compound, space group, theory, unit-cell volume [Å³], number of atoms in the cell, volume per atom [Å³]
CaPt6B4, P-3m1, r²SCAN+rVV10, 168.7, 11, 15.34